Sr2OsRuFe2Si4 in C222
functional: PBEsol
remark: not the ground state
density of electronic states g(E) within roughly 0.2 eV on either side of the Fermi level: 0.806 states/eV per atom
degree of spin polarisation around E_F: -35.80 %
Voigt–Reuss–Hill shear modulus: 58.03 GPa
VRH-averaged elastic modulus E: 143.8 GPa
largest atomic spin magnetic moment: 1.039 μ_B
ν_H: 0.239

CuAu-ordered Ga2AsP, arsenic-site vacancy (VAs)
functional: r2SCAN with HSE06 band edges
unpaired electron count at charge +1: 0.00
unpaired electron count at charge -1: 0.00
unpaired electron count at charge -2: 1
unpaired electron count at charge -3: 0.00

Sr3Ta6Si4O26 in P-62m, silicon-on-tantalum antisite defect (SiTa)
functional: HSE06
(-/0) acceptor level above the valence band: 1.24 eV
(-/0) acceptor level below the conduction band: 3.47 eV

CsLi2(OH)3 in P21/m, holes
functional: HSE06 with spin–orbit coupling
remark: The holes are so heavy that they may hop rather than move in bands, which the calculation assumes
S (600 K, doping 1e+18 cm⁻³): 846 μV/K
S (600 K, doping 1e+19 cm⁻³): 647 μV/K
S (600 K, doping 1e+20 cm⁻³): 449 μV/K
S (600 K, doping 1e+21 cm⁻³): 254 μV/K

Au2Zn3Sn2 in P63/mmc
functional: r2SCAN
principal component of the electric field gradient at the tin site: 1.22 ×10²¹ V/m²
(V_xx − V_yy)/V_zz at the Sn site: 0.00

Ti3Co2Ga in P4/mmm
functional: vdW-DF-cx
volume per atom: 13.6 Å^3/atom

ScFe4B in P6/mmm
functional: r2SCAN with spin–orbit coupling
magnetic anisotropy constant K: -0.90 MJ/m³
magnetocrystalline anisotropy energy: -0.10 meV per magnetic atom
spin magnetization μ₀M: 1.30 T

Sb3AsTe6 in P21/m, neutral tellurium-site vacancy (VTe), Te-rich conditions
functional: r2SCAN+rVV10
defect formation enthalpy ΔH_f: 1.11 eV

TlCrP2O7 in P21/c
functional: r2SCAN+U
principal component of the electric field gradient at the thallium site: -6.08 ×10²¹ V/m²
(V_xx − V_yy)/V_zz at the Tl site: 0.46
principal component of the electric field gradient at the chromium site: 0.63 ×10²¹ V/m²
(V_xx − V_yy)/V_zz at the Cr site: 0.52
magnitude of the Cr quadrupole coupling constant: 2.27 MHz
highest-frequency Cr NQR line: 1.19 MHz

MgAg4Bi in F-43m
functional: r2SCAN
average Mg Bader charge: 1.49 e
average Ag Bader charge: -0.32 e
average Bi Bader charge: -0.22 e

Ca3Cd6BiSb2 in C2/m
functional: HSE06
remark: doubtful
density of electronic states g(E) within roughly 0.4 eV on either side of the Fermi level: 0.300 states/eV per atom

Ni2PtAl3 in P3m1, -1% equibiaxial strain in (10-10)
functional: HLE17
calculated band-gap energy: 0.00 eV